Simulation summary

[r²SCAN] SrPtGe2Si [I4mm]: 450 nm reflectance = 45 %, 550 nm reflectance = 46 %, 633 nm reflectance = 53 %, 650 nm reflectance = 54 %
[r²SCAN] Ni2Zn11 [I-43m]: 450 nm reflectance = 63 %, 550 nm reflectance = 66 %, 633 nm reflectance = 68 %, 650 nm reflectance = 67 %
[r²SCAN+rVV10] La3GeSe2 [Immm]: 450 nm reflectance = 30 %, 550 nm reflectance = 29 %, 633 nm reflectance = 29 %, 650 nm reflectance = 29 %
[r²SCAN] SrPt2GaGe [P4/nmm]: 450 nm reflectance = 49 %, 550 nm reflectance = 57 %, 633 nm reflectance = 65 %, 650 nm reflectance = 66 %
[r²SCAN+rVV10] BaLa3Te4 [Cmmm]: 450 nm reflectance = 17 %, 550 nm reflectance = 9 %, 633 nm reflectance = 20 %, 650 nm reflectance = 22 %
[r²SCAN] Ti3Co2In3 [P-62m]: 450 nm reflectance = 53 %, 550 nm reflectance = 56 %, 633 nm reflectance = 58 %, 650 nm reflectance = 59 %
[r²SCAN] ZrIr3Si2 [C2/m]: 450 nm reflectance = 48 %, 550 nm reflectance = 49 %, 633 nm reflectance = 48 %, 650 nm reflectance = 49 %
[r²SCAN] ordered Nb3In0.75Al0.25 [Pmmm]: 450 nm reflectance = 57 %, 550 nm reflectance = 57 %, 633 nm reflectance = 60 %, 650 nm reflectance = 60 %